According to r²SCAN+D4, with HSE06's ε∞, inverse spinel CoGa₂O₄ (No. 74) has a static k value of 10.4. Measurements on CoGa2O4 (spinel, Fd-3m) find a static permittivity of 9.2 (single crystal, 0.2-9.2 GHz).
According to r2SCAN, Mg2C (Fm-3m) has a static k value of 15.1.
At the PBEsol level, Cu1 Ga1 Mg2 Se4 (No. 121) ([110] axis strained uniaxially by +2.4%) (remark: doubtful) shows a static k value of 9.8.
According to PBEsol, ilmenite NaNbO₃ (biaxially strained by +1% in the (0001) plane) has a static k value of 14.9. Experiment gives unstrained NaNbO3 (Pbcm) a static permittivity of 260 (298 K, at 1 kHz).
According to PBEsol, As1 Bi1 Ir2 S2 (No. 4) has a static k value of 25.0.
According to PBEsol, Be1 S2 Zn1 (No. 115) has a static k value of 8.3.
At the r²SCANh level, H4 P6 Si2 Zn3 (No. 122) shows a static k value of 8.6.
According to r²SCAN+U and HSE06, Mn1 Na1 O4 V1 (No. 62) has a static k value of 15.9.
At the r2SCAN level, Ba1 O4 Sn3 (No. 190) shows a static k value of 12.7.
At the PBEsol level, As1 K1 Na1 Rb1 (No. 216) (remark: doubtful) shows a static k value of 19.1.
At the r²SCAN+D4 level, Bi2 La2 O4 S1 Se1 (No. 6) shows a static k value of 25.1.
According to r²SCAN and r²SCAN+rVV10, Br3 Hg2 Te1 (No. 14) has a static k value of 16.9.